Y6C3I7 (space group Cm, #8) by PBE -> plasma frequency ratio (largest/intermediate) 6.5